compound & space group & functional & result \\
\hline
rhombohedral ZnIn₆SbO₁₂ & R-3 & r²SCAN & unit cell volume (hexagonal axes) 780.0 Å³; number of atoms in the cell 60 \\
Hf₂AlN MAX phase & - & r²SCAN & unit cell volume 125.0 Å³; number of formula units Z 2 \\